Calculated properties

At the r2SCAN level, Y₆PtP₂Se₃ (C2/m, monoclinic) shows a ΔHf of -1.9 eV/atom.
According to r2SCAN, ZrCrFe (Amm2, orthorhombic) has a 11 component of the elastic stiffness tensor in Voigt notation of 199 GPa, a 12 component of the elastic stiffness tensor in Voigt notation of 56.7 GPa, a 13 component of the elastic stiffness tensor in Voigt notation of 74.9 GPa, a 22 component of the elastic stiffness tensor in Voigt notation of 187 GPa, a 23 component of the elastic stiffness tensor in Voigt notation of 60.4 GPa and a 33 component of the elastic stiffness tensor in Voigt notation of 163 GPa.
At the r2SCAN+D3(BJ)-ATM level, the (110) TiIrCuAl surface (F4̄3m, cubic) (t_film = 10.7 Å) shows a surface energy per unit area of 2.1 J m⁻².
At the r2SCAN level, Ba₂DySbO₆ (Fm3̄m, cubic) shows a dimensionless Fröhlich coupling strength for electrons of 2.11, an electron polaron binding energy of 119 meV, a polaron effective mass m*p (electron) of 0.60 m₀, a hole Fröhlich coupling constant of 4.80, a polaronic binding energy of a hole of 283 meV and a polaron-renormalised hole mass of 8.5 m₀.
At the r2SCAN level, Ca₂Pd₄InSi₃ (P4̄m2, tetragonal) shows an electric field gradient Vzz at Ca of 1.20 ×10²¹ V/m², a η of the EFG at Ca of 0.30, a magnitude of CQ(Ca) of 1.19 MHz, a maximum calcium nuclear quadrupole resonance (NQR) frequency of 0.252 MHz, an electric field gradient Vzz at In of -6.99 ×10²¹ V/m² and a η of the EFG at In of 0.00.
At the r2SCAN+rVV10 with HSE06 band edges level, Na₂S₅(011) (Pnma)/Si(100) (Fd3̄m) shows a ΔEv (Na₂S₅ relative to Si) of -0.237 eV and a ΔEc (Na₂S₅ relative to Si) of 1.43 eV.
At the mBJ level, vacancy-ordered double perovskite Cs₂TeCl₆ (Fm3̄m, cubic) shows an effective mass of electrons of 1.00 m₀.
At the r2SCAN level, CsUNbO₆ (P2₁/c, monoclinic) shows a mean Bader atomic volume of cesium of 37.9 Å³, a mean Bader atomic volume of uranium of 14.3 Å³, a mean Bader atomic volume of niobium of 10.7 Å³ and a mean Bader atomic volume of oxygen of 17.3 Å³.
At the r2SCAN+rVV10 level, C₁₂H₁₄N₄ (P1̄, triclinic) shows a 45 component of the elastic stiffness tensor in Voigt notation of 4.2 GPa, a 46 component of the elastic stiffness tensor in Voigt notation of 3.1 GPa and a 56 component of the elastic stiffness tensor in Voigt notation of 6.2 GPa.
At the r2SCAN level, LaGdV₂O₈ (I4̄m2, tetragonal) shows a gadolinium 4f occupation number per atom of 7.1, a VBM-referenced center of mass of the occupied Gd 4f partial DOS of -2.19 eV, a vanadium 3d occupation number per atom of 2.9, a VBM-referenced center of mass of the occupied V 3d partial DOS of -2.85 eV, an oxygen 2p occupation number per atom of 4.8 and a VBM-referenced center of mass of the occupied O 2p partial DOS of -1.80 eV.
At the r2SCAN+rVV10 with HSE06 band edges level, AgCl(100) (Fm3̄m)/BeTe(100) (F4̄3m), fit 2 shows a ΔEv (AgCl relative to BeTe) of -2.42 eV and a ΔEc (AgCl relative to BeTe) of -2.45 eV.
At the HSE06 level, F incorporated on the O sublattice (F_O) in Rh₂O₃ (Pbcn, orthorhombic) (Wyckoff site 4c, atomic coordinates 0, 0.55, 0.25) shows a transition level ε(+1/0) measured from the VBM of 1.98 eV and a transition level ε(+1/0) measured down from the CBM of 0.56 eV.
According to r2SCAN, Rh₃PtSn₄ (Pm, monoclinic) (remark: metallic, and in good metals electrons carry most of the heat) has a bulk/shear modulus ratio of 2.62, a longitudinal sound velocity of 4.23 km s⁻¹, a shear-wave speed cs of 2.13 km s⁻¹, a mean sound speed of 2.39 km s⁻¹, a θ_Debye of 266 K and a κph,min of 0.66 W/(m K).
According to r2SCAN with spin–orbit coupling, holes in ZnAl₂Se₃S (P1, triclinic) has a largest ratio of power factor to scattering time at 300 K of 23 ×10¹⁰ W/(m K² s), a largest ratio of power factor to scattering time at 600 K of 42 ×10¹⁰ W/(m K² s) and a largest ratio of power factor to scattering time at 900 K of 50 ×10¹⁰ W/(m K² s).
According to r2SCAN, RuPtAl₂ (P4/mmm, tetragonal) has a η of the EFG at Ru of 0.00, an electric field gradient Vzz at Al of 0.99 ×10²¹ V/m² and a η of the EFG at Al of 0.66.
According to r2SCAN with spin–orbit coupling, Ni₁₂AlSn₃ (P4/mmm, tetragonal) has a spin-only saturation magnetization μ₀M_s of 0.08 T.
According to r2SCAN+rVV10, C₂H₁₀N₂O₈P₂Zn₂ (C2/c, monoclinic) has a compression modulus of 38 GPa.
According to r2SCAN, the (100) surface of BaSc4Si5O17 (P21/m) (ending in 2 O over Sc2O7, from the bulk band edges) has a CBM depth below vacuum of 2.3 eV.
According to r2SCAN, Sr2InGa (P21/m) has a saturation magnetisation μ_0M_s of 0.001 T and a spin polarization at the Fermi level of -3 %.
According to r2SCAN+rVV10, FrTl3Cl8 (P-3m1) has a ΔHf of -1.2 eV/atom.
According to r2SCAN, IrO3 (P6322) has a calculated density of 9.54 g/cm3, an energy relative to competing phases of 106 meV/atom, a crystal binding energy relative to isolated atoms of 4.52 eV/atom and an electronic DOS g(EF) of 0.63 per eV per atom.
According to r2SCAN, Sc₂MgGa₉ (P4/mmm, tetragonal) has an electric field gradient Vzz at Mg of 0.28 ×10²¹ V/m², a η of the EFG at Mg of 0.00, a magnitude of CQ(Mg) of 1.36 MHz and a maximum magnesium nuclear quadrupole resonance (NQR) frequency of 0.407 MHz.
According to r2SCAN, the (010) surface of TaV2N (C2/m) (6.5 Å film) has a work function φ of 4.4 eV.
According to HSE06, Li incorporated on the Zn sublattice (Li_Zn) in CdZnTe₂ (I4̄2d, tetragonal) has a transition level ε(0/−1) measured from the VBM of 0.05 eV and a transition level ε(0/−1) measured down from the CBM of 1.83 eV.
According to r2SCAN+rVV10, the (301) perovskite TmCoO₃ surface (ISPIN = 1) (remark: may be polar) has a surface energy per unit area of 2.3 J m⁻².
At the r2SCAN level, SrNi₄GeP₂ (P4/mmm, tetragonal) shows an energy width ΔE of the hyperbolic window of 0.00 eV and an average interband ε₂ between 800 and 2500 nm of 31.
According to r2SCAN, CdZn₄S₅ (P3m1, trigonal) has a maximum squared thickness-shear coupling factor of 1.2 %, a largest effective transverse piezoelectric coefficient of a clamped film of 0.25 C/m2 and a maximum energy harvesting figure of merit of 0.8 GPa.
At the LDA level, Cl incorporated on the O sublattice (Cl_O) (next to 1 Ta) in Ta₂VO₆ (C2/m, monoclinic) (1 in every 24 substituted) shows a computed E_gap (HOMO-LUMO) of 0.000 eV.
According to r2SCAN+U, LuY₈Mn₇O₂₄ (P1̄, triclinic) has a calculated density of 5.91 g/cm3 and an energy relative to competing phases of 30 meV/atom.
At the HSE06 level, N incorporated on the O sublattice (N_O) in Ca₂SnO₄ (Pbam, orthorhombic) (4g site at (0.23, 0.05, 0)) shows a transition level ε(+3/+2) measured from the VBM of 0.99 eV, a transition level ε(+3/+2) measured down from the CBM of 3.55 eV, a transition level ε(0/−1) measured from the VBM of 2.52 eV and a transition level ε(0/−1) measured down from the CBM of 2.01 eV.
According to r2SCAN, ThTiSi3 (P63/mmc) has a volume per atom of 19 Å3/atom.
According to r2SCAN+U+rVV10, MoOF₂ (Immm, orthorhombic) has an electric field gradient Vzz at Mo of -26.2 ×10²¹ V/m², a η of the EFG at Mo of 0.33, a magnitude of CQ(Mo) of 13.9 MHz, a maximum molybdenum nuclear quadrupole resonance (NQR) frequency of 4.09 MHz, an electric field gradient Vzz at O of -0.84 ×10²¹ V/m² and a η of the EFG at O of 0.27.